Calculated properties

At the HSE06 + SOC level, molybdenite (MoS2) (P63/mmc) shows an intrinsic Seebeck coefficient along the a axis at 900 K of -140 μV/K.

According to DFT (LDA), ZrCrAu8 (P4/m) (constrained to the ZrTiAu8 lattice) (remark: doubtful) has a near-E_F spin polarization of 44.67 %.

At the PET-OMAD-S+D3(BJ) (machine-learned potential) level, ordered In0.5Ga0.5S0.25Te0.75 (P3m1) shows an elastic stiffness coefficient c44 of 12.82 GPa and a polycrystalline Poisson's ratio ν (Hill average) of 0.277.

At the MACE-MPA-0 (machine-learned potential) level, ordered AgAlSeTe0.5S0.5 (P1) shows a formation energy of -0.58 eV atom⁻¹.